First-principles data

compound	symmetry	functional	result
ordered MgI₀.₅Br₁.₅	P3̄m1	r²SCAN+rVV10	mean atoms-in-molecules (AIM) basin volume for Mg 6.0 Å³; mean atoms-in-molecules (AIM) basin volume for I 46.5 Å³; mean atoms-in-molecules (AIM) basin volume for Br 37.8 Å³
Cu5Ag3	P4/mmm	DFT (r2SCAN)	mean atoms-in-molecules (AIM) basin volume for Cu 11.8 Å³; mean atoms-in-molecules (AIM) basin volume for Ag 16.7 Å³
CuP	Cmcm	DFT (r2SCAN)	mean atoms-in-molecules (AIM) basin volume for Cu 12.7 Å³; mean atoms-in-molecules (AIM) basin volume for P 16.7 Å³
AuSn₂Se₄	Cc	r²SCAN+rVV10	mean atoms-in-molecules (AIM) basin volume for Au 25.1 Å³; mean atoms-in-molecules (AIM) basin volume for Sn 18.9 Å³; mean atoms-in-molecules (AIM) basin volume for Se 29.0 Å³
Pd₃GaAs	Pmc2₁	DFT (r2SCAN)	mean atoms-in-molecules (AIM) basin volume for Pd 17.6 Å³; mean atoms-in-molecules (AIM) basin volume for Ga 13.3 Å³; mean atoms-in-molecules (AIM) basin volume for As 19.8 Å³
Ba₂AlUS₆	Fm3̄m	DFT (r2SCAN)	mean atoms-in-molecules (AIM) basin volume for Ba 27.2 Å³; mean atoms-in-molecules (AIM) basin volume for Al 4.5 Å³; mean atoms-in-molecules (AIM) basin volume for U 17.5 Å³; mean atoms-in-molecules (AIM) basin volume for S 28.1 Å³
Y₅SbTe₅	C2/m	r²SCAN+rVV10	mean atoms-in-molecules (AIM) basin volume for Y 16.7 Å³; mean atoms-in-molecules (AIM) basin volume for Sb 41.9 Å³; mean atoms-in-molecules (AIM) basin volume for Te 43.8 Å³
RbBaHgBr₅	C2/c	r²SCAN+rVV10	mean atoms-in-molecules (AIM) basin volume for Rb 30.8 Å³; mean atoms-in-molecules (AIM) basin volume for Ba 28.7 Å³; mean atoms-in-molecules (AIM) basin volume for Hg 26.7 Å³; mean atoms-in-molecules (AIM) basin volume for Br 44.8 Å³
C₁₈H₁₆N₂O₆	P1̄	r²SCAN+rVV10	mean atoms-in-molecules (AIM) basin volume for C 9.5 Å³; mean atoms-in-molecules (AIM) basin volume for H 4.9 Å³; mean atoms-in-molecules (AIM) basin volume for O 17.1 Å³; mean atoms-in-molecules (AIM) basin volume for N 14.7 Å³
BaPtBiSb	Cmcm	r²SCAN+rVV10	mean atoms-in-molecules (AIM) basin volume for Ba 28.0 Å³; mean atoms-in-molecules (AIM) basin volume for Pt 27.0 Å³; mean atoms-in-molecules (AIM) basin volume for Bi 26.2 Å³; mean atoms-in-molecules (AIM) basin volume for Sb 35.4 Å³
Ba2SrO3	Immm	DFT (r2SCAN)	mean atoms-in-molecules (AIM) basin volume for Ba 24.4 Å³; mean atoms-in-molecules (AIM) basin volume for Sr 17.8 Å³; mean atoms-in-molecules (AIM) basin volume for O 17.6 Å³
Sr2MgSe3	Pnma	r²SCAN+rVV10	mean atoms-in-molecules (AIM) basin volume for Sr 19.8 Å³; mean atoms-in-molecules (AIM) basin volume for Mg 6.3 Å³; mean atoms-in-molecules (AIM) basin volume for Se 39.5 Å³
Y₃AlS	Pnma	r²SCAN+rVV10	mean atoms-in-molecules (AIM) basin volume for Y 19.6 Å³; mean atoms-in-molecules (AIM) basin volume for Al 40.5 Å³; mean atoms-in-molecules (AIM) basin volume for S 26.1 Å³
Ra₂PtPuO₆	Fm3̄m	r²SCAN+U	mean atoms-in-molecules (AIM) basin volume for Ra 24.9 Å³; mean atoms-in-molecules (AIM) basin volume for Pt 12.4 Å³; mean atoms-in-molecules (AIM) basin volume for Pu 15.2 Å³; mean atoms-in-molecules (AIM) basin volume for O 12.7 Å³
Sc₆Mn₅Al₇	P6₃/mcm	DFT (r2SCAN)	mean atoms-in-molecules (AIM) basin volume for Sc 12.6 Å³; mean atoms-in-molecules (AIM) basin volume for Mn 21.2 Å³; mean atoms-in-molecules (AIM) basin volume for Al 19.4 Å³
VS₃O₉	Cc	r²SCAN+U	mean atoms-in-molecules (AIM) basin volume for V 9.5 Å³; mean atoms-in-molecules (AIM) basin volume for S 7.3 Å³; mean atoms-in-molecules (AIM) basin volume for O 15.9 Å³